TaRhIr2 (P4/mmm, no. 123)
functional: r²SCAN
room-temperature resistivity: 8 μΩ·cm

Sc2IrCu (Fm-3m, no. 225)
functional: GGA-PBEsol
room-temperature resistivity: 13 μΩ·cm